Calculated properties

chalcopyrite CdGeP₂ was studied in derived from AMSET without the carriers' screening of phonons (r2SCAN's bands fitted to HSE06's, with spin-orbit coupling), and from the phonons' Boltzmann equation (r2SCAN), where its p-type zT_max at 900 K with κ_lat extrapolated from 300 K equals 0.6.